[r²SCAN] Al2Si2O7 (#2): Debye mean of the sound speeds = 5.79 km/s, highest sound speed in any direction = 10.51 km/s, lowest sound speed in any direction = 4.45 km/s, acoustic impedance of a polycrystal = 29.6 MRayl, least lattice thermal conductivity at 300 K by Cahill's model = 1.57 W/(m K)
[r²SCAN+U] NiPd4O5 (#84): Debye mean of the sound speeds = 2.57 km/s, highest sound speed in any direction = 6.95 km/s, lowest sound speed in any direction = 1.59 km/s, acoustic impedance of a polycrystal = 42.2 MRayl, least lattice thermal conductivity at 300 K by Cahill's model = 0.94 W/(m K)